DFT results

Crystal & Symmetry & Method & Result \\
\hline
monoclinic PtN₂Se₂ & No. 12 & r2SCAN+rVV10 & r.m.s. amplitude of vibration of platinum parallel to the a axis at 298 K 0.067 angstrom; rms vibrational amplitude of Pt in the b direction at 298 K 0.067 angstrom; √⟨u_c²⟩ of Pt at 298 K 0.095 angstrom; r.m.s. amplitude of vibration of nitrogen parallel to the a axis at 298 K 0.304 angstrom; rms vibrational amplitude of N in the b direction at 298 K 0.376 angstrom; √⟨u_c²⟩ of N at 298 K 0.250 angstrom \\
In2SbAs & P-4m2 & r2SCAN+rVV10 & combined compliance S11 + S12 (0 K) 14.5 1/TPa; elastic compliance S13 at 0 K -8.05 1/TPa; elastic compliance S33 at 0 K 22.6 1/TPa \\